{"compound": "Pb2As3O6Br", "space_group": "#11", "system": "at 300 K", "method": "r2SCAN", "cubic anharmonicity of the forces at classical thermal amplitudes as a percentage of the harmonic term": 16, "percentage share of four-phonon interactions in the scattering of heat-conducting phonons": 17, "100 × κ_C/(κ_P + κ_C)": 36}
{"compound": "Sr3BaSb2O", "space_group": "#107", "system": "at 300 K", "method": "r2SCAN+rVV10", "cubic anharmonicity of the forces at classical thermal amplitudes as a percentage of the harmonic term": 17, "percentage share of four-phonon interactions in the scattering of heat-conducting phonons": 10, "100 × κ_C/(κ_P + κ_C)": 3}
{"compound": "SrHgO2", "space_group": "R-3m", "system": "at 600 K", "method": "r2SCAN", "cubic anharmonicity of the forces at classical thermal amplitudes as a percentage of the harmonic term": 28, "percentage share of four-phonon interactions in the scattering of heat-conducting phonons": 15, "100 × κ_C/(κ_P + κ_C)": 3}
{"compound": "Rh2Al5", "space_group": "P63/mmc", "system": "at 600 K", "method": "r2SCAN", "cubic anharmonicity of the forces at classical thermal amplitudes as a percentage of the harmonic term": 21, "percentage share of four-phonon interactions in the scattering of heat-conducting phonons": 8, "100 × κ_C/(κ_P + κ_C)": 15}
{"compound": "Ta7LaO19", "space_group": "#188", "system": "at 300 K", "method": "r2SCAN", "cubic anharmonicity of the forces at classical thermal amplitudes as a percentage of the harmonic term": 12, "100 × κ_C/(κ_P + κ_C)": 41}
{"compound": "La2SeSF2", "space_group": "#99", "system": "at 600 K", "method": "r2SCAN", "cubic anharmonicity of the forces at classical thermal amplitudes as a percentage of the harmonic term": 21, "percentage share of four-phonon interactions in the scattering of heat-conducting phonons": 10, "100 × κ_C/(κ_P + κ_C)": 13}
{"compound": "V2Mg2BaO8", "space_group": "#148", "system": "at 300 K", "method": "r2SCAN", "cubic anharmonicity of the forces at classical thermal amplitudes as a percentage of the harmonic term": 15, "percentage share of four-phonon interactions in the scattering of heat-conducting phonons": 9, "100 × κ_C/(κ_P + κ_C)": 12}
{"compound": "cubic diamond (C)", "system": "at 600 K", "method": "r2SCAN", "cubic anharmonicity of the forces at classical thermal amplitudes as a percentage of the harmonic term": 9, "percentage share of four-phonon interactions in the scattering of heat-conducting phonons": 6, "100 × κ_C/(κ_P + κ_C)": 0.00}
{"compound": "Ca3SeO6", "space_group": "#148", "system": "at 600 K", "method": "r2SCAN", "cubic anharmonicity of the forces at classical thermal amplitudes as a percentage of the harmonic term": 17, "percentage share of four-phonon interactions in the scattering of heat-conducting phonons": 6, "100 × κ_C/(κ_P + κ_C)": 14}
{"compound": "Dy2SrS4", "space_group": "#62", "system": "at 300 K", "method": "r2SCAN", "cubic anharmonicity of the forces at classical thermal amplitudes as a percentage of the harmonic term": 18, "percentage share of four-phonon interactions in the scattering of heat-conducting phonons": 8, "100 × κ_C/(κ_P + κ_C)": 8}
{"compound": "TeSe3O", "space_group": "P1", "system": "at 300 K", "method": "r2SCAN+rVV10", "cubic anharmonicity of the forces at classical thermal amplitudes as a percentage of the harmonic term": 18, "percentage share of four-phonon interactions in the scattering of heat-conducting phonons": 14, "100 × κ_C/(κ_P + κ_C)": 26}
{"compound": "Gd2TeS2", "space_group": "#164", "system": "at 300 K", "method": "r2SCAN+rVV10", "cubic anharmonicity of the forces at classical thermal amplitudes as a percentage of the harmonic term": 19, "percentage share of four-phonon interactions in the scattering of heat-conducting phonons": 9, "100 × κ_C/(κ_P + κ_C)": 2}